r²SCAN+U shifted to the HSE06 gap run on LaBi3Mn4O12 (space group Pm) finished: calculated absorption onset energy minus bandgap = 0.58 eV, direct absorption edge (α = 10 μm⁻¹) = 2.64 eV, optical absorption coefficient for vertical transitions at a wavelength of 589 nm = 0.67 per μm, η_max of an ideal 0.5 μm thick solar cell (direct transitions only) = 17.6 %
r²SCAN+U shifted to the HSE06 gap run on Mo(S2O5)(SO4) (space group Cc) finished: calculated absorption onset energy minus bandgap = 0.47 eV, direct absorption edge (α = 10 μm⁻¹) = 3.16 eV, optical absorption coefficient for vertical transitions at a wavelength of 589 nm = 0.00 per μm, η_max of an ideal 0.5 μm thick solar cell (direct transitions only) = 10.3 %
r²SCAN+rVV10 shifted to the HSE06 gap run on TlLuGeS3 (space group P21/m) finished: calculated absorption onset energy minus bandgap = 0.30 eV, direct absorption edge (α = 10 μm⁻¹) = 2.47 eV, optical absorption coefficient for vertical transitions at a wavelength of 589 nm = 4.7 per μm, η_max of an ideal 0.5 μm thick solar cell (direct transitions only) = 20.4 %
r²SCAN shifted to the HSE06 gap run on Li4InTcO6 (space group C2) finished: calculated absorption onset energy minus bandgap = 0.05 eV, direct absorption edge (α = 10 μm⁻¹) = 1.69 eV, η_max of an ideal 0.5 μm thick solar cell (direct transitions only) = 23.0 %
r²SCAN+U+rVV10 shifted to the HSE06 gap run on KNiFe2Br8 (space group P1) finished: calculated absorption onset energy minus bandgap = 0.20 eV, direct absorption edge (α = 10 μm⁻¹) = 2.68 eV, optical absorption coefficient for vertical transitions at a wavelength of 589 nm = 0.00 per μm, η_max of an ideal 0.5 μm thick solar cell (direct transitions only) = 18.4 %
r²SCAN shifted to the HSE06 gap run on RbCr3S3 (space group P63/m) finished: calculated absorption onset energy minus bandgap = 0.01 eV, direct absorption edge (α = 10 μm⁻¹) = 2.14 eV, η_max of an ideal 0.5 μm thick solar cell (direct transitions only) = 25.3 %
r²SCAN shifted to the HSE06 gap run on Cu2InO4 (space group I41/a) finished: calculated absorption onset energy minus bandgap = 0.10 eV, direct absorption edge (α = 10 μm⁻¹) = 1.88 eV, optical absorption coefficient for vertical transitions at a wavelength of 589 nm = 34 per μm, η_max of an ideal 0.5 μm thick solar cell (direct transitions only) = 23.7 %
r²SCAN shifted to the HSE06 gap run on Li2Cu2IrO6 (space group C2/m) finished: calculated absorption onset energy minus bandgap = 0.16 eV, direct absorption edge (α = 10 μm⁻¹) = 1.82 eV, optical absorption coefficient for vertical transitions at a wavelength of 589 nm = 56 per μm, η_max of an ideal 0.5 μm thick solar cell (direct transitions only) = 24.3 %